Simulation summary

Au2GeO2 in C2/c was studied in GGA-PBEsol, where its unit cell volume (Z = 4) equals 312.0 Å³.
SmFeGe2O7 in P21/c was studied in r2SCAN+U, where its cell volume V equals 546.0 Å³, its number of atoms in the cell equals 44 and its volume per atom equals 12.41 Å³.